At the r2SCAN level, Nb6RhGa [Pm-3] shows a colour CIELAB (L*) of 85, a colour CIELAB (a*) of 2, a colour CIELAB (b*) of 2 and a colour CIELAB (C*) of 2.

At the r2SCAN level, In7Pt2Ca [I4/mmm, No. 139] shows a colour CIELAB (L*) of 85, a colour CIELAB (a*) of 0.00, a colour CIELAB (b*) of -2 and a colour CIELAB (C*) of 2.